Simulation summary

DFT (PBE) run on Li4LaAl8 [I4/mmm] finished: cell volume = 478.9 Å³, number of atoms in the cell = 26, volume per atom = 18.42 Å³
r2SCAN meta-GGA run on hexagonal ZrRhPt [P63/mmc, No. 194] finished: cell volume (Z = 2) = 99.12 Å³
r2SCAN meta-GGA run on cubic MgRhSn [F-43m, No. 216] finished: cell volume (12 atoms) = 240.5 Å³
r2SCAN meta-GGA run on tetragonal OsInGa2 [P-421m, No. 113] finished: cell volume (Z = 4) = 311.2 Å³